PuLiRbS3 in P21/m / r2SCAN+rVV10 / energy above the convex hull: 29 meV/atom / E_coh: 4.26 eV per atom / mass per unit volume: 4.56 g cm⁻³ / formation energy E_f calculated with spin–orbit coupling (SOC): -1.703 eV per atom
PbKCsBr4 in I4mm / r2SCAN+rVV10 / energy above the convex hull: 86 meV/atom / E_coh: 3.08 eV per atom / mass per unit volume: 3.95 g cm⁻³ / formation energy E_f calculated with spin–orbit coupling (SOC): -1.506 eV per atom
FeMgK2Cl6 in C2/m / r2SCAN+U / energy above the convex hull: 24 meV/atom / mass per unit volume: 2.56 g cm⁻³
C4H13Cl2N5O2 in C2/c / r2SCAN+rVV10 / energy above the convex hull: 75 meV/atom / E_coh: 4.14 eV per atom / mass per unit volume: 1.55 g cm⁻³
Bi4Sr3BaO12 in P1 / r2SCAN / energy above the convex hull: 6 meV/atom / E_coh: 4.52 eV per atom / mass per unit volume: 7.51 g cm⁻³ / formation energy E_f calculated with spin–orbit coupling (SOC): -1.892 eV per atom
NpGa2Cl6 in P42/mnm / r2SCAN+U / energy above the convex hull: 210 meV/atom / mass per unit volume: 3.34 g cm⁻³
ReBaO4 in I41/a / r2SCAN / energy above the convex hull: 21 meV/atom / E_coh: 5.84 eV per atom / mass per unit volume: 6.31 g cm⁻³ / formation energy E_f calculated with spin–orbit coupling (SOC): -2.341 eV per atom
Cd6PbO8 in Fm-3m / r2SCAN / energy above the convex hull: 27 meV/atom / E_coh: 3.32 eV per atom / mass per unit volume: 8.02 g cm⁻³ / formation energy E_f calculated with spin–orbit coupling (SOC): -1.173 eV per atom
K2PoO6H6 in R-3 / r2SCAN / energy above the convex hull: 5 meV/atom / E_coh: 3.58 eV per atom / mass per unit volume: 3.79 g cm⁻³ / formation energy E_f calculated with spin–orbit coupling (SOC): -1.208 eV per atom
HfAg2CsF8 in C2/m / r2SCAN / energy above the convex hull: 89 meV/atom / E_coh: 4.35 eV per atom / mass per unit volume: 4.99 g cm⁻³ / formation energy E_f calculated with spin–orbit coupling (SOC): -2.694 eV per atom
MoCuO3F2 in P21/m / r2SCAN+U / energy above the convex hull: 0.0 meV/atom / mass per unit volume: 4.60 g cm⁻³
CaMgAsBr in R-3m / r2SCAN+rVV10 / energy above the convex hull: 5 meV/atom / E_coh: 3.71 eV per atom / mass per unit volume: 3.42 g cm⁻³
C20H24N2O10 in P-1 / r2SCAN+rVV10 / energy above the convex hull: 153 meV/atom / E_coh: 4.90 eV per atom / mass per unit volume: 1.62 g cm⁻³
LaKSiTe4 in P21 / r2SCAN+rVV10 / energy above the convex hull: 0.0 meV/atom / E_coh: 3.91 eV per atom / mass per unit volume: 4.77 g cm⁻³ / formation energy E_f calculated with spin–orbit coupling (SOC): -1.047 eV per atom
CH4N3Rb in Pnma / r2SCAN+rVV10 / energy above the convex hull: 0.0 meV/atom / E_coh: 3.99 eV per atom / mass per unit volume: 2.69 g cm⁻³
CaCuAs2O7 in P21/c / r2SCAN / energy above the convex hull: 18 meV/atom / E_coh: 4.58 eV per atom / mass per unit volume: 4.30 g cm⁻³
InSr2NaI6 in R3 / r2SCAN+rVV10 / energy above the convex hull: 49 meV/atom / E_coh: 3.16 eV per atom / mass per unit volume: 4.07 g cm⁻³ / formation energy E_f calculated with spin–orbit coupling (SOC): -1.499 eV per atom
InEr3Na4O8 in R-3m / r2SCAN / energy above the convex hull: 23 meV/atom / mass per unit volume: 6.61 g cm⁻³
BaTeO3 in P21 / r2SCAN / energy above the convex hull: 21 meV/atom / E_coh: 4.64 eV per atom / mass per unit volume: 4.43 g cm⁻³ / formation energy E_f calculated with spin–orbit coupling (SOC): -2.066 eV per atom
Ru2CuBa3O9 in P21/m / r2SCAN / energy above the convex hull: 0.0 meV/atom / E_coh: 5.21 eV per atom / mass per unit volume: 6.64 g cm⁻³
VTlNa2Br6 in P1 / r2SCAN+U+rVV10 / energy above the convex hull: 55 meV/atom / mass per unit volume: 4.35 g cm⁻³ / formation energy E_f calculated with spin–orbit coupling (SOC): -1.260 eV per atom
SrPuI6 in C2/c / r2SCAN+rVV10 / energy above the convex hull: 38 meV/atom / E_coh: 3.19 eV per atom / mass per unit volume: 5.01 g cm⁻³ / formation energy E_f calculated with spin–orbit coupling (SOC): -1.399 eV per atom
Sr2Cs3I2Cl5 in I4/mmm / r2SCAN+rVV10 / energy above the convex hull: 33 meV/atom / E_coh: 3.75 eV per atom / mass per unit volume: 3.50 g cm⁻³ / formation energy E_f calculated with spin–orbit coupling (SOC): -2.434 eV per atom
SnGeS3 in P21/c / r2SCAN+rVV10 / energy above the convex hull: 0.0 meV/atom / E_coh: 3.80 eV per atom / mass per unit volume: 3.90 g cm⁻³ / formation energy E_f calculated with spin–orbit coupling (SOC): -0.448 eV per atom; vs experimental value: density = 3.879 g/cm³ (monoclinic, calculated from X-ray cell)
SnAg2Te2 in Pm / r2SCAN+rVV10 / energy above the convex hull: 91 meV/atom / E_coh: 3.04 eV per atom / mass per unit volume: 7.05 g cm⁻³ / formation energy E_f calculated with spin–orbit coupling (SOC): -0.066 eV per atom
Cs2ZrI2Br4 in I4/mmm / r2SCAN+rVV10 / energy above the convex hull: 7 meV/atom / E_coh: 3.59 eV per atom / mass per unit volume: 4.52 g cm⁻³ / formation energy E_f calculated with spin–orbit coupling (SOC): -1.760 eV per atom
Cs3KTl2Br6 in C2/m / r2SCAN+rVV10 / energy above the convex hull: 41 meV/atom / E_coh: 3.04 eV per atom / mass per unit volume: 4.49 g cm⁻³ / formation energy E_f calculated with spin–orbit coupling (SOC): -1.607 eV per atom
In2GeTe4 in I-4 / r2SCAN+rVV10 / energy above the convex hull: 111 meV/atom / E_coh: 2.98 eV per atom / mass per unit volume: 5.33 g cm⁻³ / formation energy E_f calculated with spin–orbit coupling (SOC): -0.212 eV per atom
BaSi7N10 in Pc / r2SCAN / energy above the convex hull: 0.0 meV/atom / E_coh: 5.93 eV per atom / mass per unit volume: 3.69 g cm⁻³
Fe4Ca3P4 in I-43m / r2SCAN / energy above the convex hull: 56 meV/atom / E_coh: 4.26 eV per atom / mass per unit volume: 4.25 g cm⁻³
RbGe3As3 in Pnma / r2SCAN+rVV10 / energy above the convex hull: 0.0 meV/atom / E_coh: 3.43 eV per atom / mass per unit volume: 4.80 g cm⁻³
SnInSe3 in P-31m / r2SCAN+rVV10 / energy above the convex hull: 84 meV/atom / E_coh: 3.32 eV per atom / mass per unit volume: 5.62 g cm⁻³ / formation energy E_f calculated with spin–orbit coupling (SOC): -0.479 eV per atom